DFT results

At the r²SCAN level, the tetragonal Sr$_4$In$_2$N (103) surface [I4$_1$/amd, no. 141] (outermost layer 2 Sr, subsurface In) shows a workfunction of 2.60 eV.
According to r²SCAN, the orthorhombic Co$_6$Ge$_2$B (011) surface [Amm2, no. 38] (outermost layer Co, subsurface Ge) has a workfunction of 4.78 eV.
At the r²SCAN level, the tetragonal Ce$_3$Ga$_4$Cl (101) surface [I4/mcm, no. 140] (outermost layer Cl, subsurface Ga) shows a workfunction of 3.75 eV.
According to GGA-PBEsol, the trigonal SnTe$_2$ (11-20) surface [P-3m1, no. 164] (10.7 Å film) has a workfunction of 4.73 eV.
At the r²SCAN level, the cubic Pd$_2$InSn (331) surface [Fm-3m, no. 225] shows a workfunction of 4.54 eV.
According to GGA-PBEsol, the tetragonal PdZn$_3$ (100) surface [I4/mmm, no. 139] (5.5 Å film) has a workfunction of 4.41 eV.
At the optPBE-vdW level, the hexagonal Hf$_3$N (11-20) surface [P6$_3$22, no. 182] (5.5 Å film) shows a workfunction of 3.66 eV.
According to r²SCAN, the tetragonal Fe$_4$NiPt$_2$ (105) surface [I4/mmm, no. 139] has a workfunction of 4.73 eV.
At the GGA-PBEsol level, the perovskite CaNbO$_3$ (121) surface shows a workfunction of 2.91 eV.
According to r²SCAN, the (011) surface of Co3Ni5 [P2/m] has a workfunction of 4.61 eV.
According to r²SCAN, the orthorhombic CaNiSi$_2$ (010) surface [Cmcm, no. 63] (outermost layer half a layer of Ca, subsurface Si) has a workfunction of 2.51 eV.
At the r²SCAN level, the hexagonal AcSn$_3$ (10-12) surface [P6$_3$/mmc, no. 194] shows a workfunction of 3.74 eV.
At the BEEF-vdW level, the hexagonal ZrPd$_2$Sb (10-10) surface [P6$_3$/mmc, no. 194] (3.8 Å film) shows a workfunction of 4.26 eV.
According to r²SCAN, the (010) surface of V9S8 [P1] (ending in 2 S over V) has a workfunction of 5.00 eV.
At the HSE level, the hexagonal Cu$_5$In (10-10) surface [P-62m, no. 189] (15.9 Å film) shows a workfunction of 4.26 eV.
At the GGA-PBEsol level, the tetragonal La$_3$Si (101) surface [P4$_2$/n, no. 86] shows a workfunction of 2.90 eV.